Simulation summary

crystal & symmetry & system & theory & remark & result \\
\hline
AlN3PSb3 & P3m1, no. 156 & at the lattice parameters of In3AlN3P & DFT-LDA & - & calculated bandgap 0.00 eV \\
L12 HfPt3 & - & - & HSE06 hybrid DFT & - & Poisson's ratio (Voigt–Reuss–Hill average) 0.286; longitudinal wave velocity of the polycrystalline aggregate 4.597 km/s; polycrystalline shear wave velocity 2.515 km/s; θ_D from elastic constants 331.2 K \\
Co2Pt3Cu intermetallic & P4/mmm, no. 123 & - & r2SCAN with spin–orbit coupling & - & spin magnetisation 0.76 T \\
LaRu2Si2 (lanthanum ruthenium silicide) & I4/mmm, no. 139 & - & r2SCAN meta-GGA & - & net magnetization 0.00 Bohr magnetons per atom \\
scandium monoselenide & Cmcm, no. 63 & - & r2SCAN+rVV10 & - & Sc 3d orbital occupancy per atom 2.0; mean energy of the filled scandium 3d states measured from the Fermi level -2.66 eV; Se 4p orbital occupancy per atom 4.7; mean energy of the filled selenium 4p states measured from the Fermi level -4.42 eV \\
K2NaBiBr6 (potassium sodium bismuth bromide) & P21/c, no. 14 & - & r2SCAN+rVV10 & - & normalized first moment of the occupied Br 4p projected density of states about the VBM -1.12 eV \\
Ca3Mg2Pt3In & Amm2 & - & r2SCAN meta-GGA & - & first-neighbor distance r(Mg–Pt) 2.77 Å; first-neighbor distance r(Pt–In) 2.81 Å; first-neighbor distance r(Ca–Pt) 3.01 Å \\
Mg3Au4Sn intermetallic & Im-3m, no. 229 & - & revTPSS & doubtful: it includes the strain energy of another functional's geometry & formation energy from the elements -0.43 eV atom⁻¹ \\